DFT results

| Compound | Space group | Method | Result |
|---|---|---|---|
| Ba2Ag2SeTeF2 | P4mm, #99 | PET-MAD-S 1.6 (machine-learned potential) | volume of the unit cell 190.6 Å³; number of atoms in the cell 8 |
| Ta2W4Mo | R-3m | DFT-r2SCAN | unit-cell volume (hexagonal axes, 21 atoms) 344.8 Å³; volume per atom 16.42 Å³ |
| WCrB | Pnma | DFT-r2SCAN | unit cell volume 128.0 Å³; number of atoms in the cell 12 |
| YScCu2O2Te2 | P4mm, #99 | DFT-PBEsol | unit cell volume 137.4 Å³; number of atoms in the cell 8 |